First-principles data

## K2CuAlAs2 (potassium copper aluminum arsenide) [No. 72]
r2SCAN+rVV10 results
unit cell volume (Z = 4): 554.2 Å³
volume per atom: 23.09 Å³

## CuAu6Al2 [Fmmm]
r²SCAN results
unit cell volume (Z = 4): 581.0 Å³